First-principles data

monoclinic Sr4ON2 (P2/m) by r2SCAN -> unit cell volume (Z = 1) 152.3 Å³, volume per atom 21.76 Å³
monoclinic TaPtGe (P21/m) by PBEsol -> unit cell volume 95.57 Å³, number of formula units Z 2